Simulation summary

Calculations on electron transport in ordered Ga0.125Al0.875N (space group Cm) with PBEsol on HSE06 bands yield a m*_DOS (all valleys, 300 K) of 0.30 m_0, an effective density of states (300 K) of 0.41 ×10¹⁹ per cm³, a calculated Seebeck coefficient S at 300 K and 1 × 10¹⁸ cm⁻³ of -310 μV/K, a modelled peak thermoelectric power factor at 300 K of 20 μW/(cm K²), an ε_inf of 4.20 and an εs of 8.2.
Calculations on the (10-1) face of CaFeO2Cl (space group C2/m) (outermost layer Cl, subsurface FeO2, from the bulk band edges) with r2SCAN+U yield a surface electron affinity χ of 3.63 eV.
Calculations on Cu4FeSi2S7 (space group C2) with HSE06 (remark: not the ground state) yield an average volume per atom of 18.1 Å³ per atom.
Calculations on the (111) face of PrRh3B (space group Pm-3m) (outermost layer a half layer of B, subsurface PrRh3) with r2SCAN yield an azimuthally averaged tensile surface stress of 1.9 N/m.
Calculations on the (001) face of chalcopyrite ZnSnP2 (space group I-42d) (outermost layer a half layer of P, subsurface ZnSn) with r2SCAN yield a γ_surf of 0.86 J/m2.
With r2SCAN, we obtain for Mn3CoGa4 (space group P4/mmm) (remark: doubtful) an E_f of -0.21 eV per atom.
With r2SCAN+U shifted to the HSE06 gap, we obtain for NaAgFeF6 (space group P42nm) a calculated absorption threshold measured from the band-gap energy of 0.18 eV, a lowest photon energy with direct absorption coefficient α_dir ≥ 10 μm⁻¹ of 2.41 eV, an absorption coefficient at 589 nm from direct transitions of 0.00 per μm and an ideal solar cell efficiency η (thickness L = 0.5 μm, direct absorption) of 12.9 %.
Calculations on MoO2Cl2 (space group Cmc21) with G0W0 from r2SCAN yield a calculated G₀W₀ quasiparticle band gap of 4.10 eV.
Calculations on a Ni-for-Mg substitution in Mg2CdS3 (space group Fdd2) (site 8a at 0 0 0) with r2SCAN with HSE06 band edges (remark: further charges may be stable) yield a number of singly occupied orbitals in the +1 charge state of 3, a number of singly occupied orbitals in the 0 charge state of 2 and a number of singly occupied orbitals in the -1 charge state of 1.
Calculations on Hf4SnPbAs6 (space group I-42m) (on the lattice of Hf4PbGeAs6) with r2SCAN yield a density of electronic states g(E) within roughly 0.4 eV on either side of the Fermi level of 0.369 states/eV per atom.
Calculations on Y2AlF9 (space group P-3m1) with r2SCAN yield an ε_inf of 1.90, an ionic dielectric constant ε_ion of 4.03, a refr. index of 1.38, a double refraction of 0.005, an optical reflectivity at photon energies below Eg of 0.025 and an optical polarizability of 11.3 Å³ per formula unit.
With r2SCAN, we obtain for SrZrN2 (space group R-3m) a calculated smallest valence-to-conduction band gap at the same k-point of 1.115 eV.
Calculations on P213 PtAl(110) on a Pm-3m Ca3PN(110) substrate with r2SCAN+rVV10 yield a smallest cross-interface atomic separation of 1.90 Å and an interface dipole potential step ΔV of 3.07 eV.
With r2SCAN, we obtain for ScNi2Pd (space group P4/mmm) a mean net atomic charge of Sc from Bader analysis of 1.56 e, a mean net atomic charge of Ni from Bader analysis of -0.37 e and a mean net atomic charge of Pd from Bader analysis of -0.83 e.
Calculations on p-type conduction in Sr6YSc(BO3)6 (space group R-3) with HSE06+SOC (remark: The holes are so heavy that they may hop rather than move in bands, which the calculation assumes) yield a thermopower S with 1e+18 carriers/cm³ at 900 K of 842 μV/K, a thermopower S with 1e+19 carriers/cm³ at 900 K of 643 μV/K, a thermopower S with 1e+20 carriers/cm³ at 900 K of 445 μV/K and a thermopower S with 1e+21 carriers/cm³ at 900 K of 245 μV/K.
Calculations on amorphous Si50Se50 with r2SCAN+rVV10 (remark: a learned potential made the glass) yield a dielectric constant (electronic part) of 6.40 and a static dielectric constant κ of 8.11.